GGA-PBEsol gives Mn2ZnO4 (I41/a) (remark: not the ground state) a volume of the unit cell of 296.2 Å³ and a number of atoms in the cell of 28.